First-principles data

scattering in proportion to the density of states in r2SCAN predicts that K2AuBi (#63) (temperature: 600, doping: 19) has a Seebeck coefficient at 600 K and an electron concentration of 10¹⁹ cm⁻³ (scattering rate proportional to the DOS) of -236 uV/K and a p-type Seebeck coefficient S (10¹⁹ cm⁻³, 600 K, DOS-proportional scattering) of 414 uV/K.